Computed values

optB88-vdW run on ordered HfTiAs0.5Sb0.5 in I4mm finished: unit-cell volume (12 atoms) = 228.5 Å³
r²SCAN+U run on NaUO2F2 in P21/c finished: unit cell volume (24 atoms) = 362.9 Å³, volume per atom = 15.12 Å³
PBEsol+D3(BJ) run on ZnSiN2 in R3m finished: volume of the unit cell (hexagonal axes) = 123.5 Å³, number of atoms in the cell = 12
GGA-PBEsol run on Ag2Al2TeSe3 in C2 finished: cell volume = 406.7 Å³, number of formula units Z = 2
r²SCAN+SOC run on BaLa2Se3 in P-3m1 finished: unit-cell volume = 184.4 Å³, number of formula units Z = 1
SOGGA run on Sn3Pb3S2Se4 in C2 finished: unit cell volume = 623.0 Å³, number of atoms in the cell = 24
PET-OMATPES (a learned potential that was trained on r²SCAN), at its own relaxed structure and not DFT's run on Ni3Ti-type TiPd3 finished: cell volume (16 atoms) = 236.5 Å³
r²SCAN run on Ir3Ga in I4/mmm finished: cell volume V = 113.2 Å³, number of atoms in the cell = 8
r²SCAN run on NaBeAs in P4/nmm finished: unit cell volume = 103.3 Å³, number of atoms in the cell = 6
GGA-PBE run on SrHfS3 in P3m1 finished: cell volume = 119.1 Å³, number of atoms in the cell = 5, volume per atom = 23.82 Å³
HSE run on Ag2SiTe3 in C2/c finished: unit cell volume (Z = 4) = 769.1 Å³
LDA run on Pb2ZnCl6 in I4/mmm finished: cell volume (Z = 2) = 397.0 Å³, volume per atom = 22.05 Å³
r²SCAN run on K3BaMgSn in P3m1 finished: cell volume V = 1052 Å³, number of formula units Z = 3
SevenNet-l3i5+D3(BJ) (machine-learned potential) run on ferroelectric LiNbO3 in R3c finished: unit cell volume (hexagonal axes) = 323.0 Å³, number of formula units Z = 6
LAK run on Mo2WSi3C6 in P3m1 finished: cell volume V (12 atoms) = 140.7 Å³
r²SCAN run on Nb3V2Mo3 in Immm finished: unit cell volume (16 atoms) = 254.1 Å³, volume per atom = 15.88 Å³
EAM (force field) run on PtAu4Mg4 in I4/mmm (remark: doubtful: it relaxed to a cell whose proportions differ from the given one's by over 8%) finished: cell volume V = 328.5 Å³, number of formula units Z = 2
rVV10 run on HfPt2Se5Te in Cm finished: cell volume V = 444.7 Å³, number of formula units Z = 2
GGA-PBE run on AgCuBr2 in R3m finished: unit cell volume (hexagonal axes, Z = 3) = 326.3 Å³
LDA run on Rh3Zn in P4/mmm finished: volume of the conventional unit cell (4 atoms) = 52.53 Å³, volume per atom = 13.13 Å³
GGA-PBE run on GdPt9 in Cmmm finished: volume of the unit cell = 330.8 Å³, number of atoms in the cell = 20, volume per atom = 16.54 Å³
rev-vdW-DF2 run on Ru2Ge3 in P-4c2 finished: cell volume (20 atoms) = 308.4 Å³, volume per atom = 15.42 Å³
r²SCAN run on Ga3BN2P2 in P3m1 finished: unit-cell volume (Z = 1) = 108.9 Å³
HSE run on PtAg3 in I4/mmm finished: conventional cell volume (8 atoms) = 135.0 Å³